DFT results

r²SCAN gives tetragonal Sr2Ir3CuSn4 (space group P-4m2) a volume of the conventional unit cell of 224.1 Å³, a number of atoms in the cell of 10 and a volume per atom of 22.41 Å³. MACE-MPA-0 (machine-learned potential) predicts that monoclinic Bi2GeTe4 (space group C2/m) has a volume of the unit cell (Z = 2) of 472.6 Å³. PBEsol predicts that tetragonal YHf4Mn5 (space group P4/mmm) has a unit cell volume (10 atoms) of 161.0 Å³. r2SCAN+rVV10 predicts that triclinic Hg7Cd8RuSe8S8 (space group P1) has a unit-cell volume (Z = 1) of 841.6 Å³ and a volume per atom of 26.30 Å³. r²SCAN predicts that Zr3AuZn3 (space group Imm2) has a volume of the unit cell (Z = 2) of 259.4 Å³ and a volume per atom of 18.53 Å³. r²SCAN gives triclinic CuZnW2O8 (space group P1) a conventional cell volume (12 atoms) of 132.4 Å³. r²SCAN gives TlGeI3 (space group Pm-3m) a unit cell volume (5 atoms) of 197.6 Å³. r2SCAN+D3(BJ) predicts that monoclinic Sn2Pt2S4TeSe3 (space group Cm) has a volume of the unit cell of 562.6 Å³ and a number of atoms in the cell of 24. vdW-DF-cx gives Pb3HgSnS5 (space group I4mm) a volume of the unit cell (Z = 2) of 501.6 Å³. PET-OMat-S+D3(BJ) (machine-learned potential) predicts that tetragonal LiZnPS4 (space group I-4) has a unit cell volume (Z = 2) of 287.1 Å³ and a volume per atom of 20.51 Å³. r²SCAN gives La2ScAlO6 (space group I4/m) a cell volume V of 240.6 Å³ and a number of atoms in the cell of 20. HSEsol predicts that monoclinic BiVO2(SeO3)2 (space group P2_1/c) has a unit cell volume of 1289 Å³ and a number of atoms in the cell of 96.